DFT results

formula, space group, functional, remark, result, experimental value
TiNb₄C₄, "C2/m, monoclinic", r2SCAN meta-GGA, -, mass density 7.14 g/cm³; energy relative to competing phases -17 meV per atom; E_coh 7.52 eV atom⁻¹; density of states at the Fermi energy 0.28 per eV per atom, -
OsZnSi, "Fdd2, orthorhombic", r2SCAN meta-GGA, -, mass density 12.01 g/cm³; energy relative to competing phases 106 meV per atom; E_coh 4.93 eV atom⁻¹, -
Ti2Co3CuGa2, Pn-3m, DFT (PBEsol), -, mass density 8.11 g/cm³; energy relative to competing phases 25 meV per atom; density of states at the Fermi energy 0.47 per eV per atom, -
CaCu6HgW8O32, C2, r2SCAN+U, -, mass density 7.88 g/cm³; energy relative to competing phases 26 meV per atom, -
barium tetraborate, "Pmn2₁, orthorhombic", r2SCAN meta-GGA, -, mass density 4.56 g/cm³; energy relative to competing phases -12 meV per atom; E_coh 6.70 eV atom⁻¹, "BaB4O7 (monoclinic, P21/c): density = 3.57 g/cm³ (single crystal)"
LuMoO₄, "C2/c, monoclinic", r2SCAN+U, -, mass density 7.90 g/cm³; energy relative to competing phases -13 meV per atom, -
BiGaS₃, "P-3m1, trigonal", r2SCAN+rVV10, -, mass density 5.13 g/cm³; energy relative to competing phases 101 meV per atom; E_coh 3.50 eV atom⁻¹, -
Ba₂Nb₅O₉, "P4/mmm, tetragonal", r2SCAN meta-GGA, -, mass density 6.86 g/cm³; energy relative to competing phases -11 meV per atom; E_coh 6.68 eV atom⁻¹; density of states at the Fermi energy 0.14 per eV per atom, -
Co₁₉Ir₅, "R-3m, rhombohedral", r2SCAN meta-GGA, -, mass density 12.21 g/cm³; E_coh 5.17 eV atom⁻¹; density of states at the Fermi energy 0.87 per eV per atom, -
Mg4GeN4, P-1, r2SCAN meta-GGA, -, mass density 3.62 g/cm³; energy relative to competing phases 22 meV per atom; E_coh 4.14 eV atom⁻¹, -
Ag₂ZnSiO₄, "I-4, tetragonal", r2SCAN meta-GGA, -, mass density 6.00 g/cm³; energy relative to competing phases 14 meV per atom; E_coh 4.51 eV atom⁻¹, -
Sr₂RhPt₃Sn₄, "P-4m2, tetragonal", r2SCAN meta-GGA, -, mass density 9.73 g/cm³, -
melt-quenched amorphous HfZrTiAlOx (Hf:Zr:Ti:Al = 30:25:23:22), -, r2SCAN+rVV10, a learned potential made the glass, ρ 5.984 g/cm³; Young's modulus 133.795 GPa; ⟨CN_cation⟩ 5.851; avg. bond length 2.024 angstrom; formation energy -3.495 eV atom⁻¹, -
ZrVSi, "P4/nmm, tetragonal", r2SCAN meta-GGA, -, mass density 5.78 g/cm³; energy relative to competing phases -68 meV per atom; E_coh 5.82 eV atom⁻¹; density of states at the Fermi energy 0.43 per eV per atom, -
YZrFe4, F-43m, r2SCAN meta-GGA, -, mass density 7.09 g/cm³; energy relative to competing phases 34 meV per atom; E_coh 4.82 eV atom⁻¹; density of states at the Fermi energy 0.31 per eV per atom, -
Gd3BiO3, C2/m, r2SCAN meta-GGA, -, mass density 8.81 g/cm³; energy relative to competing phases 8 meV per atom; E_coh 6.23 eV atom⁻¹, -
"melt-quenched amorphous In–Si–Te (17 at.% In, 22 at.% Si and 61 at.% Te)", -, r2SCAN+rVV10, a learned potential made the glass, ρ 4.87 g/cm³, -
GdSi₆₂P, "R3m, rhombohedral", r2SCAN meta-GGA, -, mass density 2.45 g/cm³; energy relative to competing phases 78 meV per atom; E_coh 4.62 eV atom⁻¹, -
amorphous Ge26As19Sn5Te50, -, r2SCAN+rVV10, a learned potential made the glass, ρ 5.35 g/cm³, -
Ba₁₂Zr₉Mo₂O₃₆, "R-3m, rhombohedral", r2SCAN meta-GGA, -, mass density 6.19 g/cm³; energy relative to competing phases 4 meV per atom; E_coh 6.61 eV atom⁻¹, -
V₁₀Fe, "C2/m, monoclinic", r2SCAN meta-GGA, -, mass density 6.55 g/cm³, -
Y₂FeGe₄, "Amm2, orthorhombic", r2SCAN meta-GGA, -, mass density 6.32 g/cm³; energy relative to competing phases 29 meV per atom; E_coh 4.64 eV atom⁻¹; density of states at the Fermi energy 0.39 per eV per atom, -
GaSn2O3(BO3), P21/c, r2SCAN+rVV10, -, mass density 5.76 g/cm³; E_coh 5.33 eV atom⁻¹, -
ZnMo₄O₈, "C2, monoclinic", r2SCAN+U, -, mass density 5.68 g/cm³; energy relative to competing phases 148 meV per atom, -